Q: What does DFT (r2SCAN) give for Ba$_{2}$Pt$_{2}$Ag (Immm, no. 71)?
A: The EFG V$_{zz}$ (Ba) is 9.36 ×10²¹ V/m², the electric field gradient asymmetry η at the barium nucleus is 0.83, the Ba quadrupolar coupling magnitude is 53.4 MHz, the highest-frequency Ba NQR line is 29.6 MHz, the EFG V$_{zz}$ (Ag) is -16.7 ×10²¹ V/m² and the electric field gradient asymmetry η at the silver nucleus is 0.68.

Q: What does DFT (r2SCAN) give for La$_{4}$Sn$_{2}$O (I4/mmm, no. 139)?
A: The EFG V$_{zz}$ (Sn) is -3.93 ×10²¹ V/m², the electric field gradient asymmetry η at the tin nucleus is 0.00, the EFG V$_{zz}$ (O) is 5.40 ×10²¹ V/m², the electric field gradient asymmetry η at the oxygen nucleus is 0.00, the O quadrupolar coupling magnitude is 3.34 MHz and the highest-frequency O NQR line is 1.00 MHz.

Task: estimate the DFT (r2SCAN) result for KV$_{2}$SbO$_{8}$ (C2/m, no. 12).
Answer: EFG V$_{zz}$ (K) -2.15 ×10²¹ V/m², electric field gradient asymmetry η at the potassium nucleus 0.27, K quadrupolar coupling magnitude 3.14 MHz, highest-frequency K NQR line 1.59 MHz, EFG V$_{zz}$ (V) -2.58 ×10²¹ V/m² and electric field gradient asymmetry η at the vanadium nucleus 0.77

Q: What does DFT (r2SCAN) give for Sc$_{2}$Hf$_{2}$Ag (I4/mmm, no. 139)?
A: The EFG V$_{zz}$ (Sc) is -0.76 ×10²¹ V/m², the electric field gradient asymmetry η at the scandium nucleus is 0.00, the Sc quadrupolar coupling magnitude is 4.05 MHz, the highest-frequency Sc NQR line is 0.868 MHz, the EFG V$_{zz}$ (Hf) is -1.73 ×10²¹ V/m² and the electric field gradient asymmetry η at the hafnium nucleus is 0.00.

Task: estimate the r2SCAN+rVV10 result for C$_{10}$H$_{10}$Cu$_{2}$O$_{12}$ (P2$_{1}$/c, no. 14).
Answer: EFG V$_{zz}$ (Cu) 22.8 ×10²¹ V/m², electric field gradient asymmetry η at the copper nucleus 0.47, Cu quadrupolar coupling magnitude 121 MHz and highest-frequency Cu NQR line 63.0 MHz

Task: estimate the DFT (r2SCAN) result for Ag$_{5}$Zn$_{2}$In$_{2}$ (P$\bar{1}$, no. 2).
Answer: EFG V$_{zz}$ (Zn) -0.88 ×10²¹ V/m², electric field gradient asymmetry η at the zinc nucleus 0.36, Zn quadrupolar coupling magnitude 2.60 MHz, highest-frequency Zn NQR line 0.761 MHz, EFG V$_{zz}$ (In) -2.87 ×10²¹ V/m² and electric field gradient asymmetry η at the indium nucleus 0.77

Q: What does DFT (r2SCAN) give for SrCa11 (P4/mmm)?
A: The EFG V$_{zz}$ (Sr) is 0.22 ×10²¹ V/m², the electric field gradient asymmetry η at the strontium nucleus is 0.00, the Sr quadrupolar coupling magnitude is 1.66 MHz and the highest-frequency Sr NQR line is 0.276 MHz.

Task: estimate the DFT (r2SCAN) result for Co2Sn3 (C2/c).
Answer: EFG V$_{zz}$ (Co) 2.94 ×10²¹ V/m², electric field gradient asymmetry η at the cobalt nucleus 0.67, Co quadrupolar coupling magnitude 29.9 MHz and highest-frequency Co NQR line 6.09 MHz

Q: What does DFT (r2SCAN) give for Sr$_{6}$InGa (I4/mmm, no. 139)?
A: The EFG V$_{zz}$ (Ga) is -2.21 ×10²¹ V/m² and the electric field gradient asymmetry η at the gallium nucleus is 0.00.

Task: estimate the DFT (r2SCAN) result for V3W4Mo (P4/mmm).
Answer: EFG V$_{zz}$ (Mo) 0.28 ×10²¹ V/m², electric field gradient asymmetry η at the molybdenum nucleus 0.00, Mo quadrupolar coupling magnitude 0.147 MHz and highest-frequency Mo NQR line 0.044 MHz

Q: What does DFT (r2SCAN) give for Y3AuIn3Ge2 (P-62m)?
A: The EFG V$_{zz}$ (Y) is 0.89 ×10²¹ V/m², the EFG V$_{zz}$ (In) is -6.31 ×10²¹ V/m², the electric field gradient asymmetry η at the indium nucleus is 0.38, the In quadrupolar coupling magnitude is 118 MHz and the highest-frequency In NQR line is 19.4 MHz.

Q: What does DFT (r2SCAN) give for Sc$_{2}$Pd$_{2}$Bi (P4/mbm, no. 127)?
A: The EFG V$_{zz}$ (Sc) is 3.62 ×10²¹ V/m², the electric field gradient asymmetry η at the scandium nucleus is 0.73, the Sc quadrupolar coupling magnitude is 19.3 MHz, the highest-frequency Sc NQR line is 3.89 MHz, the EFG V$_{zz}$ (Pd) is -7.05 ×10²¹ V/m² and the electric field gradient asymmetry η at the palladium nucleus is 0.40.

Task: estimate the DFT (r2SCAN) result for Ti$_{2}$Rh$_{5}$Si (Pbam, no. 55).
Answer: EFG V$_{zz}$ (Ti) -1.22 ×10²¹ V/m², electric field gradient asymmetry η at the titanium nucleus 0.12, Ti quadrupolar coupling magnitude 7.29 MHz, highest-frequency Ti NQR line 1.56 MHz, EFG V$_{zz}$ (Si) 2.70 ×10²¹ V/m² and electric field gradient asymmetry η at the silicon nucleus 0.39

Task: estimate the DFT (r2SCAN) result for CaY3Pt4 (I4/mmm).
Answer: EFG V$_{zz}$ (Ca) 0.08 ×10²¹ V/m², electric field gradient asymmetry η at the calcium nucleus 0.00, Ca quadrupolar coupling magnitude 0.077 MHz and highest-frequency Ca NQR line 0.016 MHz

Task: estimate the r2SCAN+rVV10 result for BaSn2Te4 (I422).
Answer: EFG V$_{zz}$ (Ba) 1.70 ×10²¹ V/m², electric field gradient asymmetry η at the barium nucleus 0.00, Ba quadrupolar coupling magnitude 9.69 MHz, highest-frequency Ba NQR line 4.85 MHz, EFG V$_{zz}$ (Sn) -3.10 ×10²¹ V/m² and electric field gradient asymmetry η at the tin nucleus 0.33

Q: What does DFT (r2SCAN) give for La$_{4}$RhGe (C2/c, no. 15)?
A: The EFG V$_{zz}$ (Rh) is 18.3 ×10²¹ V/m², the electric field gradient asymmetry η at the rhodium nucleus is 0.30, the EFG V$_{zz}$ (Ge) is 7.01 ×10²¹ V/m², the electric field gradient asymmetry η at the germanium nucleus is 0.24, the Ge quadrupolar coupling magnitude is 33.2 MHz and the highest-frequency Ge NQR line is 5.51 MHz.